Calculated properties

double perovskite Ba₂LuNbO₆ by r²SCANh -> unit cell volume (40 atoms) 586.8 Å³
YPd2In in Fm-3m by r2SCAN -> unit cell volume (Z = 4) 307.7 Å³
Mg₂CdZn₅Se₈ in R3m, no. 160 by PBE -> unit cell volume (hexagonal axes, 48 atoms) 1208 Å³
LaCoAs2 in Cmmm by r2SCAN -> unit cell volume (32 atoms) 659.2 Å³, volume per atom 20.60 Å³
alpha-CW2 in P-3m1 by AM05 -> unit cell volume (3 atoms) 36.71 Å³
PdTiSe₄ in P2/m, no. 10 by r²SCAN+rVV10 -> unit cell volume (Z = 1) 133.8 Å³, volume per atom 22.30 Å³
TaSi₃C₂Ge₂ in P3m1, no. 156 by rev-vdW-DF2 -> unit cell volume 119.6 Å³, number of formula units Z 1
Mo₃Mn₃Ir₃SiGe₂ in Imm2, no. 44 by PBEsol (remark: doubtful) -> unit cell volume 322.9 Å³, number of formula units Z 2
Cd₂ZnS₃ in C2, no. 5 by r2SCAN -> unit cell volume 558.2 Å³, number of formula units Z 4
Cs₂NbBr₆ in C2/m, no. 12 by r2SCAN -> unit cell volume 638.6 Å³, number of formula units Z 2
B1 ZrN by PBE -> unit cell volume 97.39 Å³, number of atoms in the cell 8, volume per atom 12.17 Å³
VMo₂B₂ in P4/mbm, no. 127 by r2SCAN -> unit cell volume 107.9 Å³, number of atoms in the cell 10
Ba₂Ag₂S₂Se in C2/m, no. 12 by MACE-MPA-0+D3(BJ) (machine-learned potential) -> unit cell volume 393.9 Å³, number of formula units Z 2
W₂SO₅ in P4mm, no. 99 by PET-OMAD-S (machine-learned potential) -> unit cell volume (8 atoms) 141.3 Å³, volume per atom 17.67 Å³
MnZnF4 in Pnc2 by r²SCAN50 (remark: not the ground state) -> unit cell volume (Z = 2) 141.5 Å³
SrNi₃Si₂ in P6/mmm, no. 191 by optB88-vdW -> unit cell volume 90.93 Å³, number of atoms in the cell 6, volume per atom 15.16 Å³
GaAlS₃ in Cc, no. 9 by r²SCAN+rVV10 -> unit cell volume (20 atoms) 428.6 Å³
HgCdSTe in R3m, no. 160 by PET-OMat-S (machine-learned potential) -> unit cell volume (hexagonal axes) 376.6 Å³, number of formula units Z 3, volume per atom 31.39 Å³
Ta₃W₂B₁₂ in R3̄m, no. 166 by r2SCAN -> unit cell volume (hexagonal axes, Z = 3) 467.2 Å³
WPt₈ in I4/mmm, no. 139 by r²SCAN+SOC -> unit cell volume 274.7 Å³, number of formula units Z 2, volume per atom 15.26 Å³
AuSI in P1̄, no. 2 by r²SCAN+D3(BJ) -> unit cell volume (6 atoms) 170.7 Å³, volume per atom 28.44 Å³
HfSi2 in Fm-3m by r2SCAN -> unit cell volume (12 atoms) 242.4 Å³, volume per atom 20.20 Å³
KCuGaF₆ in P4/nmm, no. 129 by r2SCAN -> unit cell volume (Z = 2) 245.9 Å³
cubic perovskite LaTiO₃ by PBEsol -> unit cell volume 59.64 Å³, number of formula units Z 1